First-principles data

compound & space group & theory & remark & magnetic moment per formula unit [μB] \\
\hline
Bi4 Br1 Cl3 & Cm, No. 8 & r2SCAN+D4 & - & 0.00 \\
K1 Mn4 O8 & C2/m, No. 12 & r2SCAN+U+rVV10 & the magnetic order is undecided & 5.00 \\
Ce1 S4 Sn2 & Cmcm, No. 63 & r2SCAN meta-GGA & - & 0.00 \\
Ag1 Rb1 Te1 & P213, No. 198 & vdW-DF-cx & - & 0.00 \\
Co1 Si2 Ti1 Y2 & P-4m2, No. 115 & vdW-DF-cx & another spin order may be lower & 0.95 \\
Ag1 Cr2 F8 Na1 & Immm, No. 71 & r2SCAN+rVV10 & another spin order may be lower & 6.0 \\
Ti3Co2PtGe3 & R32 & SCAN+rVV10 & another spin order may be lower & 2.34 \\
Li8 Mn3 O15 Si4 & C2, No. 5 & r2SCAN+U & - & 0.00 \\
Ca3 N1 Pb1 & Pnma, No. 62 & r2SCAN meta-GGA & - & 0.00 \\
Fe1 Mn1 O6 Sb1 & P42nm, No. 102 & r2SCAN+U & - & 0.00 \\
I8 In2 Si1 & C2/m, No. 12 & r2SCAN+rVV10 & - & 0.00 \\
Co1 Ge2 O6 Sr1 & R-3, No. 148 & r2SCAN+U & the magnetic order is undecided & 3.0 \\
KMn4AsS3 & Amm2 & r2SCANh & - & 0.00 \\
Pb3 Ra1 & Pm-3m, No. 221 & r2SCAN+rVV10 & - & 0.00 \\
Ca2 Co3 Ge4 Si1 & Ibam, No. 72 & r2SCAN meta-GGA & - & 1.09 \\
protactinium diantimonide (PaSb2) & P4/nmm, No. 129 & r2SCAN+rVV10 & the magnetic order is undecided & 0.00 \\
Ag3 Br2 I1 & Pmmm, No. 47 & r2SCAN+rVV10 & - & 0.00 \\
Co4 Hf2 Si4 Zr1 & Immm, No. 71 & r2SCAN meta-GGA & - & 2.01 \\
Cr1 Nb1 Pt5 & C2/m, No. 12 & r2SCAN meta-GGA & - & 0.00 \\
InGaO3 II & - & HSE06 hybrid DFT & - & 0.00 \\
Ba1 Fe2 O9 Ta2 & I4/mmm, No. 139 & PBE+U & - & 0.00 \\
As2 Hf1 Ni4 & P42/mnm, No. 136 & r2SCAN meta-GGA & - & 0.00 \\
CsTl4F5 & I4 & r2SCAN+rVV10 & - & 0.00 \\
Cs2BiSb2 & Fmmm & r2SCANh & - & 0.00 \\